* tetragonal CaPd₂Ge₂ in No. 139: r2SCAN cell volume V 187.7 Å³, number of formula units Z 2, volume per atom 18.77 Å³
* orthorhombic Sc₂OS₂ in No. 36: optPBE-vdW cell volume V 333.7 Å³, number of atoms in the cell 20
* Mg3IrGa3Ge2 in P-62m: MACE-MPA-0 (machine-learned potential) cell volume V 163.1 Å³, number of formula units Z 1
* Ca2Au2Mg3ZnGa2 in C2: PBEsol cell volume V 408.9 Å³, number of formula units Z 2
* rhombohedral CdZnTeSe in No. 160: Stillinger-Weber (force field) cell volume V (hexagonal axes) 336.9 Å³, number of formula units Z 3
* rhombohedral MgSO in No. 160: vdW-DF cell volume V (hexagonal axes, Z = 3) 141.6 Å³
* UNb3 in R-3m: r2SCAN cell volume V (hexagonal axes, Z = 42) 3132 Å³
* RuWO4N in C2/c: r2SCAN+rVV10 cell volume V (Z = 8) 612.1 Å³, volume per atom 10.93 Å³
* trigonal Ba₃Au₂Zn₂P₄ in No. 164: PBEsol cell volume V (11 atoms) 260.8 Å³
* rhombohedral Ba₂SrWO₆ in No. 148: PET-MAD-S 1.6 (machine-learned potential) cell volume V (hexagonal axes) 475.2 Å³, number of formula units Z 3
* orthorhombic BaIrS₂ in No. 63: r2SCAN cell volume V (Z = 4) 398.2 Å³, volume per atom 24.89 Å³
* tetragonal Y₂CoNi₃Ga₄ in No. 115: r2SCAN cell volume V (10 atoms) 160.5 Å³
* orthorhombic HfSnO₄ in No. 65: optB88-vdW cell volume V (12 atoms) 151.7 Å³
* TiAgIn2 in P3m1: PBEsol cell volume V 80.73 Å³, number of formula units Z 1, volume per atom 20.18 Å³
* TlIn2I3 in P21/m: r2SCAN+rVV10 cell volume V 442.7 Å³, number of formula units Z 2
* monoclinic C₅H₃NO₅ in No. 15: r2SCAN+rVV10 cell volume V (Z = 8) 1168 Å³
* cubic sodium tetrathioarsenate (Na₃AsS₄) in No. 217: PBEsol cell volume V (16 atoms) 341.2 Å³, volume per atom 21.33 Å³
* SiSe in P63mc: LDA cell volume V 98.11 Å³, number of atoms in the cell 4
* triclinic (B₂H₄Br₂)(H₂) in No. 2: r2SCAN+rVV10 cell volume V (Z = 1) 150.3 Å³, volume per atom 15.03 Å³
* Sc4Os2TlGa in I4/mmm: r2SCAN cell volume V (Z = 2) 298.9 Å³, volume per atom 18.68 Å³
* tetragonal AgZn₂GaSe₄ in No. 121: HSE06+D3 cell volume V (Z = 2) 368.6 Å³
* rhombohedral VMn₂Co₆Pd₃ in No. 166: PBE cell volume V (hexagonal axes, 36 atoms) 449.6 Å³
* orthorhombic Nb₆Se₃S in No. 38: rev-vdW-DF2 cell volume V 379.2 Å³, number of formula units Z 2
* KAuC2N2 in R-3: PBEsol cell volume V (hexagonal axes) 1178 Å³, number of formula units Z 9, volume per atom 21.82 Å³
* Hf6Zr2C in P-3m1: r2SCAN cell volume V 185.7 Å³, number of formula units Z 1
* tetragonal YAg₂ in No. 139: PBE cell volume V (Z = 2) 129.9 Å³
* orthorhombic YRhIn₂ in No. 63: HISS cell volume V 343.2 Å³, number of formula units Z 4, volume per atom 21.45 Å³
* monoclinic K₂Hf₄Ta₂N₉ in No. 12: r2SCAN+rVV10 cell volume V (Z = 2) 481.8 Å³
* Zr5N4 in I4/m: MACE-MPA-0 (machine-learned potential) cell volume V (Z = 2) 245.0 Å³
* monoclinic Al₂SnGeSe₃S in No. 8: r2SCAN cell volume V 388.1 Å³, number of atoms in the cell 16
* monoclinic Sn₂S₃Se in No. 8: r2SCAN+D3(BJ) cell volume V (12 atoms) 286.5 Å³
* rhombohedral Ti₃Pb₂S₂ in No. 166: SevenNet-0 (machine-learned potential) cell volume V (hexagonal axes) 429.9 Å³, number of atoms in the cell 21